Calculated properties

We ran r²SCAN with spin–orbit coupling on InS in I4/mmm, no. 139 (remark: The undoped crystal's own electrons and holes change the coefficient by 10 μV/K or more up to 10¹⁹ per cm³ at 600 K and up to 10²⁰ at 900 K, and the second set's often at heavier doping and lower temperature too. Those values, of which some even have their sign reversed, hang on the gap, and on giving electrons and holes the same relaxation time. r2SCAN usually makes a gap too narrow. HSE06 gives these bands a gap of 0.63 eV) and found that its intrinsic electron or hole concentration at 300 K is 4.8e+16 per cm³, its intrinsic electron or hole concentration at 600 K is 2.7e+18 per cm³ and its intrinsic electron or hole concentration at 900 K is 1.4e+19 per cm³.
We ran r2SCAN on RhKP4O12 in C2/m, no. 12 and found that its me* is 7.70 m_0.
When Ti2NbSr3O9 in P-3m1, no. 164 is calculated with HSE12s, the electronic DOS in a window of about ±0.4 eV centered on the Fermi energy is 0.176 states/eV per atom.
We ran r²SCAN+rVV10+SOC on Tl4SrBaS4 in P2/m, no. 10 and found that its hole eff. mass (directional harmonic avg.) is 0.356 m_0 and its ΔE_mix vs. R-3m BaTl2S2 and R-3m SrTl2S2 is 4.061 meV/atom.
When VAlO4 in Cmcm, no. 63 is calculated with r2SCAN, the polycrystalline shear wave velocity is 4.542 km s⁻¹ and the elastic Debye temperature θD is 679.3 K.
When AgTe in C2/m, no. 12 is calculated with r²SCAN+rVV10, the elastic stiffness constant C46 is 0.5 GPa.
When PrAs in P4/mmm, no. 123 is calculated with HSE06 (remark: 4f levels left out), the theoretical bandgap is 0.00 eV.
We ran r2SCAN on PdSbF6 in Fm-3m and found that its density is 3.83 g/cc.
We ran r2SCAN on GaMn2Se4 in Fd-3m, no. 227 and found that its density of states at the Fermi level is 0.29 per eV per atom.
We ran LDA on NiCrY2Ge4 in Amm2, no. 38 (remark: not the ground state; doubtful: it includes the strain energy of another functional's geometry) and found that its E_form is -0.52 eV/atom.
When ZnTi2Hf in P4/mmm, no. 123 is calculated with PET-MAD-S 1.6 (machine-learned potential), the bulk modulus B0 is 104 GPa.
We ran r²SCAN+rVV10 on C13H11ClF2N2O3 in P-1, no. 2 and found that its E_form is -0.34 eV/atom.
We ran PBEsol on Zn2Ni3In in R-3m and found that its C33 is 139.2 GPa, its C44 is 40.12 GPa, its direction-averaged Drude plasma frequency is 4.029 eV, its ab-plane unscreened plasma frequency is 3.491 eV, its unscreened plasma frequency along c is 4.932 eV and its ρ0λ averaged over transport directions is 11.05 10⁻¹⁶ Ω m².
When AuCu3Zr4 in Pmm2, no. 25 is calculated with r2SCAN, the Zr 4d partial density of states at the Fermi level per eV per Zr atom is 1.36, the Cu 3d partial density of states at the Fermi level per eV per Cu atom is 0.17 and the Au 5d partial density of states at the Fermi level per eV per Au atom is 0.12.
We ran r²SCAN+rVV10 with HSE06 band edges on S on F's site in C32H28F6N8O4Zn in P-1 (site 2i at 0.5 1.0 0.66, in equilibrium with the phases into which the crystal would decompose) and found that its energy of formation for net charge 0 with the electron chemical potential at the VBM is 1.42 eV and its energy of formation for net charge -1 with the electron chemical potential at the VBM is 3.64 eV.
When MoVNb in I4mm, no. 107 is calculated with r2SCAN, the worst-axis resistivity scaling figure of merit ρ0 × λ is 9.25 ×10⁻¹⁶ Ω m².